First-principles data

SevenNet-l3i5 (machine-learned potential) run on IrCo5 (space group Amm2) finished: volume of the unit cell (Z = 2) = 139.6 Å³, volume per atom = 11.63 Å³
hybrid DFT (HSE06) run on Li4Ti5O12 (space group C2/c) finished: volume of the unit cell (84 atoms) = 866.9 Å³